Simulation summary

hexagonal TiNbAlC (space group P6_3mc), (10-10)-oriented surface | r2SCAN | specific surface energy 2.14 J/m2
triclinic Cu2Co3O8 (space group P-1) | r²SCAN+U | mass density 6.12 g/cc